compound	space group	method	result
GeSnC2	P3m1	PBEsol	volume of the conventional unit cell (16 atoms) 228.2 Å³; volume per atom 14.26 Å³
PdAu5In2	Pbam	r²SCAN	volume of the unit cell (Z = 2) 287.0 Å³; volume per atom 17.94 Å³
Sr2RuO5	P2_1/c	r²SCAN	unit cell volume (Z = 4) 467.5 Å³
LiAlTe2	Pna2_1	HSE06	volume of the unit cell (Z = 4) 481.4 Å³; volume per atom 30.09 Å³
Ni8Li3ZnGe4	I4/mmm	MACE-MPA-0 (machine-learned potential)	volume of the unit cell (32 atoms) 385.5 Å³
La2Hf2O5Se2	I4/mmm	PBEsol	conventional cell volume (Z = 2) 396.8 Å³
TiV2Cu	P4mm	PET-OMat-S (machine-learned potential)	conventional cell volume (4 atoms) 55.97 Å³
NaBO2	Cc	r²SCAN	cell volume V 205.7 Å³; number of atoms in the cell 16; volume per atom 12.85 Å³
CaAlC2	P1	r2SCAN+rVV10	unit cell volume 846.1 Å³; number of atoms in the cell 64; volume per atom 13.22 Å³
Y2CuO4	I4/mmm	PBEsol	volume of the unit cell 169.1 Å³; number of atoms in the cell 14
Ti2Ta3Nb	P2_1/m	r²SCAN	cell volume (12 atoms) 213.8 Å³
Ca6Bi2PS	P2_1/c	r2SCAN+rVV10	cell volume V (Z = 2) 604.0 Å³
SiGe2P4	Fd-3m	r2SCAN+rVV10	volume of the unit cell 1026 Å³; number of atoms in the cell 56
Ba2Au2CoO2Se2	I4/mmm	PBEsol	volume of the unit cell (Z = 2) 339.0 Å³
NiFe2B2N2Se2S	Pc	r²SCAN	unit-cell volume (40 atoms) 679.6 Å³
Gd4SnSe3	I4/mmm	r2SCAN+rVV10	conventional cell volume (Z = 2) 416.5 Å³